{"compound": "Mg₃B₂O₆", "space_group": "Pnnm", "system": "lithium at the magnesium position, site 2a at 0 0 0, in the growth that favours it most", "method": "r2SCAN with HSE06 band edges", "remark": "further charges may be stable", "formation energy in the 0 charge state with the Fermi level at the valence band maximum [eV]": 1.12, "formation energy in the -1 charge state with the Fermi level at the valence band maximum [eV]": 3.12}
{"compound": "VGaSr₂O₆", "space_group": "Fm3̄m", "method": "r2SCAN meta-GGA", "pressure coefficient of the band gap dE_g/dP [meV/GPa]": 11.1, "calculated dE_g/d ln V [eV]": -2.05, "calculated hydrostatic deformation potential of the lowest direct gap (dE/d ln V) [eV]": -2.21, "hydrostatic bulk modulus [GPa]": 185}
{"compound": "ScCuTe₂", "space_group": "R3m", "method": "r2SCAN+rVV10", "first-neighbor distance r(Cu–Te) [Å]": 2.54, "first-neighbor distance r(Cu–Sc) [Å]": 2.79}
{"compound": "SrLi2GeS2Se2", "space_group": "C2", "method": "HSE06 hybrid DFT", "calculated minimum direct band gap [eV]": 2.615}
{"compound": "P2S7", "space_group": "P21/c", "system": "interstitial H, in the growth that favours it most", "method": "r2SCAN+rVV10 with HSE06 band edges", "defect formation energy at mid-gap [eV]": 1.26}
{"compound": "Mg2CoIr5B2", "space_group": "P4/mbm", "method": "r2SCAN meta-GGA", "net magnetization [μB/atom]": 0.00}
{"compound": "Mo₃ScK₃O₁₂", "space_group": "Pca2₁", "method": "r2SCAN shifted to the HSE06 gap", "static index of refraction (electronic only)": 1.79, "electronic part of the relative permittivity (εel)": 3.19, "refractive index n (λ = 589 nm)": 1.82, "zero-frequency electronic birefringence Δn(0)": 0.017, "birefringence Δn at 589 nm": 0.019, "Abbe value": 31}
{"compound": "U₃O₆S₂", "space_group": "Amm2", "method": "HSE06 hybrid DFT", "calculated VBM–CBM gap [eV]": 1.45}